Simulation summary

Pd13Cu2 (space group P-1, triclinic) | r2SCAN | energy above hull: 10 meV/atom | cohesive energy: 4.10 eV/atom | states at Fermi level: 1.21 per eV per atom | unenhanced Sommerfeld coefficient: 42.9 mJ/(mol K²) | density: 11.49 g/cm³
Ba3In2P4 (space group Pnnm, orthorhombic) | r2SCAN+rVV10 | isochoric heat capacity (50 K): 81.9 J/(mol K) | isochoric heat capacity (100 K): 149.4 J/(mol K) | isochoric heat capacity (200 K): 198.0 J/(mol K) | isochoric heat capacity (298 K): 211.5 J/(mol K) | isochoric heat capacity (600 K): 221.4 J/(mol K) | isochoric heat capacity (1000 K): 223.2 J/(mol K)
PtTe2S6 (space group C2/m, monoclinic) | r2SCAN+rVV10 | vibrational entropy (50 K): 35.1 J/(mol K) | vibrational entropy (100 K): 92.7 J/(mol K) | vibrational entropy (200 K): 199.8 J/(mol K) | vibrational entropy (298 K): 277.2 J/(mol K) | vibrational entropy (600 K): 426.6 J/(mol K) | vibrational entropy (1000 K): 539.1 J/(mol K)
Mn2Sb3Te (space group Pm) | r2SCAN | energy above hull: 105 meV/atom | cohesive energy: 2.90 eV/atom | states at Fermi level: 0.39 per eV per atom | unenhanced Sommerfeld coefficient: 5.52 mJ/(mol K²) | density: 6.56 g/cm³ | formation energy with spin-orbit coupling: -0.175 eV/atom
Ti4GaGeN2 (space group P-6m2, hexagonal) | PBEsol+DMFT | electronic heat capacity coefficient γ: 9.880 mJ/(mol K²)
Cs4TlBi3 (space group Pmm2, orthorhombic) | r2SCAN+rVV10 | energy above hull: 40 meV/atom | cohesive energy: 2.10 eV/atom | states at Fermi level: 0.22 per eV per atom | unenhanced Sommerfeld coefficient: 4.08 mJ/(mol K²) | density: 5.65 g/cm³ | formation energy with spin-orbit coupling: -0.490 eV/atom
double perovskite Sr2TmRuO6 | r2SCAN | vibrational entropy (50 K): 17 J/(mol K) | vibrational entropy (100 K): 65 J/(mol K) | vibrational entropy (200 K): 158 J/(mol K) | vibrational entropy (298 K): 232 J/(mol K) | vibrational entropy (600 K): 387 J/(mol K) | vibrational entropy (1000 K): 510 J/(mol K)
Ti4NbPd3 (space group P4/mmm, tetragonal) | r2SCAN | energy above hull: 50 meV/atom | cohesive energy: 5.08 eV/atom | states at Fermi level: 0.79 per eV per atom | unenhanced Sommerfeld coefficient: 14.96 mJ/(mol K²) | density: 7.78 g/cm³
Zr2NbZn6 (space group P6/mmm, hexagonal) | r2SCAN | energy above hull: 78 meV/atom | cohesive energy: 3.21 eV/atom | states at Fermi level: 0.70 per eV per atom | unenhanced Sommerfeld coefficient: 14.94 mJ/(mol K²) | density: 7.52 g/cm³
Ag2SiTe3 (space group Imm2, orthorhombic) | r2SCAN+rVV10, harmonic | ratio of the lowest phonon gap's upper edge to its lower (1 if there is no gap) by r2SCAN: 1.26 | zero-point energy by r2SCAN: 23.6 meV per atom | vibrational entropy at 298 K by r2SCAN: 270.6 J/(mol K)
La2Zn4InSi3 (space group P-4m2, tetragonal) | r2SCAN | energy above hull: 60 meV/atom | cohesive energy: 3.46 eV/atom | states at Fermi level: 0.28 per eV per atom | unenhanced Sommerfeld coefficient: 6.6 mJ/(mol K²) | density: 6.23 g/cm³
Sc6CO5 (space group C2/m, monoclinic) | r2SCAN | energy above hull: 14 meV/atom | cohesive energy: 6.70 eV/atom | states at Fermi level: 0.30 per eV per atom | unenhanced Sommerfeld coefficient: 8.5 mJ/(mol K²) | density: 4.44 g/cm³